Zn4Se3S (space group R3m, #160) by r2SCAN meta-GGA -> incompressibility 68 GPa
Cu3Si (space group P6_3/mmc, #194), iron interstitial (Fe_{i}) by r2SCAN meta-GGA -> lattice volume expansion due to a single iron interstitial 22.3 Å³, change in total magnetic moment of the cell on adding one Fe atom 2.33 μB